Calculated properties

thenardite (sodium sulphate), (010) surface plane, terminated by 2 O, with Na beneath; DFT-r2SCAN; occupied surface-state level above the bulk VBM 0.70 eV; half the trace of the surface stress tensor (tensile positive) 0.3 N/m
BaSrZnP₂ (space group Cmc2₁), conduction-band electrons; r2SCAN + SOC (remark: The undoped crystal's own electrons and holes change the coefficient by 10 μV/K or more up to 10¹⁸ per cm³ at 900 K, and the second set's often at heavier doping and lower temperature too. Those values hang on the gap, and on giving electrons and holes the same relaxation time. r2SCAN usually makes a gap too narrow. HSE06 gives these bands a gap of 1.28 eV); Seebeck coefficient at 600 K and a carrier concentration of 1e+18 cm⁻³ -500 μV/K; Seebeck coefficient at 600 K and a carrier concentration of 1e+19 cm⁻³ -304 μV/K; Seebeck coefficient at 600 K and a carrier concentration of 1e+20 cm⁻³ -134 μV/K; Seebeck coefficient at 600 K and a carrier concentration of 1e+21 cm⁻³ -46 μV/K
Rb₂ZnH₄ (space group Pnma), barium incorporated on the rubidium sublattice (Ba_Rb), site 4c at 0.02 0.25 0.18, in equilibrium with the phases into which the crystal would decompose; r2SCAN with HSE06 band edges (remark: further charges may be stable); E_form (EF at midgap) 0.60 eV
KGaPbS4 (space group I-4); PBEsol+D3(BJ); G_VRH 9.09 GPa; Young's modulus (Voigt–Reuss–Hill average) 23.60 GPa; single-crystal elastic constant C11 41.04 GPa; single-crystal elastic constant C12 11.92 GPa; single-crystal elastic constant C13 12.80 GPa